Calculated properties

With r2SCAN meta-GGA, we obtain for Rh6Be5As in Cmmm an energy above the convex hull of 0.0 meV per atom, a cohesive energy (E_coh) of 5.19 eV atom⁻¹, a total DOS at the Fermi energy of 0.22 per eV per atom, a γ_bare of 6.2 mJ/(mol K²) and a D_calc of 9.16 g/cm3.

Calculations on YScCSe in #187 with r2SCAN meta-GGA yield an energy above the convex hull of 37 meV per atom, a cohesive energy (E_coh) of 5.93 eV atom⁻¹, a total DOS at the Fermi energy of 0.016 per eV per atom, a γ_bare of 0.16 mJ/(mol K²) and a D_calc of 5.09 g/cm3.

Calculations on Ti₃Zn₂Sn in #65 with r2SCAN meta-GGA yield an energy above the convex hull of 40 meV per atom, a cohesive energy (E_coh) of 3.68 eV atom⁻¹, a total DOS at the Fermi energy of 0.24 per eV per atom, a γ_bare of 3.48 mJ/(mol K²), a D_calc of 6.49 g/cm3 and a formation energy per atom including spin-orbit coupling of -0.308 eV atom⁻¹.

With r2SCAN+rVV10, we obtain for BaInGeF in #129 an energy above the convex hull of 0.0 meV per atom, a cohesive energy (E_coh) of 4.32 eV atom⁻¹, a total DOS at the Fermi energy of 0.12 per eV per atom, a γ_bare of 1.16 mJ/(mol K²) and a D_calc of 6.03 g/cm3.

With r2SCAN meta-GGA, we obtain for CaPd2Si3 in C2/m an energy above the convex hull of 117 meV per atom, a cohesive energy (E_coh) of 4.61 eV atom⁻¹, a total DOS at the Fermi energy of 0.30 per eV per atom, a γ_bare of 4.26 mJ/(mol K²) and a D_calc of 5.55 g/cm3.

Calculations on Y₃Fe₄Ge₄ in #12 with r2SCAN meta-GGA yield an energy above the convex hull of 52 meV per atom, a cohesive energy (E_coh) of 4.75 eV atom⁻¹, a total DOS at the Fermi energy of 0.46 per eV per atom, a γ_bare of 12.0 mJ/(mol K²) and a D_calc of 6.64 g/cm3.

Calculations on Cs4CuSb2Br12 in C2/m with r2SCAN+U+rVV10 yield an energy above the convex hull of 0.0 meV per atom, a total DOS at the Fermi energy of 0.15 per eV per atom, a γ_bare of 6.5 mJ/(mol K²), a D_calc of 4.65 g/cm3 and a formation energy per atom including spin-orbit coupling of -1.293 eV atom⁻¹.

With r2SCAN meta-GGA, we obtain for Zr₃NiPdPtAl₃ in #174 an energy above the convex hull of 2 meV per atom, a cohesive energy (E_coh) of 5.57 eV atom⁻¹, a total DOS at the Fermi energy of 0.27 per eV per atom, a γ_bare of 5.67 mJ/(mol K²), a D_calc of 7.71 g/cm3 and a formation energy per atom including spin-orbit coupling of -0.873 eV atom⁻¹.

Calculations on La3YS4 in C2/m with r2SCAN meta-GGA yield an energy above the convex hull of 7 meV per atom, a cohesive energy (E_coh) of 5.85 eV atom⁻¹, a total DOS at the Fermi energy of 0.53 per eV per atom, a γ_bare of 10.00 mJ/(mol K²) and a D_calc of 5.40 g/cm3.

Calculations on Y₂PtGe in #11 with r2SCAN meta-GGA yield an energy above the convex hull of 0.0 meV per atom, a cohesive energy (E_coh) of 5.64 eV atom⁻¹, a total DOS at the Fermi energy of 0.18 per eV per atom, a γ_bare of 1.72 mJ/(mol K²), a D_calc of 8.09 g/cm3 and a formation energy per atom including spin-orbit coupling of -1.182 eV atom⁻¹.

Calculations on Ca₄PdGe₃ in #25 with r2SCAN meta-GGA yield an energy above the convex hull of 66 meV per atom, a cohesive energy (E_coh) of 3.73 eV atom⁻¹, a total DOS at the Fermi energy of 0.56 per eV per atom, a γ_bare of 10.64 mJ/(mol K²) and a D_calc of 4.05 g/cm3.

Calculations on RhBi₂ in #2 with r2SCAN+rVV10 yield an energy above the convex hull of 20 meV per atom, a cohesive energy (E_coh) of 3.85 eV atom⁻¹, a total DOS at the Fermi energy of 0.18 per eV per atom, a γ_bare of 1.26 mJ/(mol K²), a D_calc of 11.34 g/cm3 and a formation energy per atom including spin-orbit coupling of -0.149 eV atom⁻¹. Experimentally, RhBi2 (arsenopyrite, P21/c) has a density of 11.86 g/cm³ (298 K).

With r2SCAN+rVV10, we obtain for Na₂Ag₂UTe₄ in #12 an energy above the convex hull of 0.0 meV per atom, a cohesive energy (E_coh) of 3.52 eV atom⁻¹, a total DOS at the Fermi energy of 0.26 per eV per atom, a γ_bare of 5.49 mJ/(mol K²), a D_calc of 6.54 g/cm3 and a formation energy per atom including spin-orbit coupling of -0.775 eV atom⁻¹.

With r2SCAN meta-GGA, we obtain for SrPd₃As₂ in #12 an energy above the convex hull of 46 meV per atom, a cohesive energy (E_coh) of 4.04 eV atom⁻¹, a total DOS at the Fermi energy of 0.47 per eV per atom, a γ_bare of 6.66 mJ/(mol K²) and a D_calc of 8.06 g/cm3.

Calculations on Fe₂RhPd₂Pt in #26 with r2SCAN meta-GGA yield an energy above the convex hull of 15 meV per atom, a cohesive energy (E_coh) of 4.98 eV atom⁻¹, a total DOS at the Fermi energy of 0.48 per eV per atom, a γ_bare of 6.78 mJ/(mol K²), a D_calc of 12.15 g/cm3 and a formation energy per atom including spin-orbit coupling of -0.202 eV atom⁻¹.

With r2SCAN meta-GGA, we obtain for V₂Rh₃Pt₃ in #47 an energy above the convex hull of 0.0 meV per atom, a cohesive energy (E_coh) of 5.82 eV atom⁻¹, a total DOS at the Fermi energy of 0.96 per eV per atom, a γ_bare of 18.16 mJ/(mol K²), a D_calc of 14.66 g/cm3 and a formation energy per atom including spin-orbit coupling of -0.483 eV atom⁻¹.